Simulation summary

- BaAl₂Ga₂O₇ (space group P6₃/m, No. 176), pressurized to 4.5 GPa: PBEsol volume 11.9 Å³/atom